DFT results

rhombohedral CsSrF3 (cesium strontium fluoride) in R-3c
functional: PBEsol
volume per atom: 21.0 Å³ per atom

NdBO3 in Pnma
functional: r2SCAN
remark: 4f levels left out
hull distance: 0.0 meV/atom
mass per unit volume: 5.74 g/cm3

orthorhombic NaNiF3 (sodium nickel fluoride) in Pnma, (001)-oriented surface, terminated by 2 F, with F beneath
functional: r2SCAN+U
depth of empty surface states below the conduction band minimum: 0.70 eV
scalar surface stress ½ Tr f (positive if tensile): 0.5 N/m

hexagonal Hf2S (dihafnium sulfide) in P63/mmc, gallium incorporated on the hafnium sublattice, on 1 of 16 sublattice sites
functional: PET-OMat-S (machine-learned potential)
substitution energy: 1.08 eV

hexagonal LiSnN in P63mc, (10-11)-oriented surface
functional: r2SCAN+rVV10
remark: may be polar
specific surface energy: 0.74 J m-2

hexagonal YFe3Co2 in P6/mmm
functional: r2SCAN
width of the hyperbolic frequency range: 0.00 eV
avg. Im ε_inter for λ from 800 to 2500 nm: 38

YMnC2 in Amm2
functional: r2SCAN
per-atom electron population of the occupied Y(4d) states: 2.0
occupied Y 4d band center relative to the Fermi level: -3.52 eV
per-atom electron population of the occupied Mn(3d) states: 5.6
occupied Mn 3d band center relative to the Fermi level: -2.72 eV
per-atom electron population of the occupied C(2p) states: 3.3
occupied C 2p band center relative to the Fermi level: -4.86 eV

hexagonal Cs2NaAs in P63/mmc
functional: r2SCAN+rVV10
B0: 14 GPa

orthorhombic In2AlN3 in Cmc21, (310)-oriented surface, N-terminated, with In beneath
functional: r2SCAN
specific surface energy: 1.72 J m-2

cubic In7IrTaO8 in F-43m
functional: r2SCAN
per-atom electron population of the occupied Ta(5d) states: 2.5
occupied Ta 5d band center relative to the Fermi level: -7.15 eV
per-atom electron population of the occupied O(2p) states: 4.8
occupied O 2p band center relative to the Fermi level: -5.64 eV

rhombohedral Ge2SiAs in R-3m
functional: HSE06
calculated minimum direct band gap: 0.63 eV

monoclinic Na2CdGe2S6 in Cc
functional: HSE06
calculated energy band gap: 3.48 eV

Ti3NbIn2N2 in P3m1
functional: r2SCAN
mass per unit volume: 7.04 g/cm3
energy above the convex hull of competing phases: 36 meV/atom
E_coh per atom: 5.45 eV atom⁻¹
total density of states (TDOS) at EF: 0.54 per eV per atom

monoclinic Ti2RhIrAs2 in Pm, selenium incorporated on the arsenic sublattice, 1a position with (x, y, z) = (0.37, 0, 0.12)
functional: r2SCAN with HSE06 band edges
remark: further charges may be stable
trap level Et − Ev (+/0): 1.71 eV
trap depth Ec − Et (+/0): 0.01 eV

orthorhombic AgNbS3 in Cmcm, T = 300 K
functional: r2SCAN
lattice thermal conductivity κL: 4.8 W/mK
phonon thermal conductivity of the isotopically pure crystal: 4.9 W/mK
lattice thermal conductivity at a grain size of 100 nm: 4.2 W/mK
phonon thermal diffusivity Dph: 2.4 mm²/s
isochoric heat capacity per unit volume: 1.99 MJ/(m³ K)
Cv-weighted anharmonic phonon linewidth as % of frequency: 4.5

orthorhombic USI3 in Imma
functional: r2SCAN+rVV10
magnetization: 0.058 T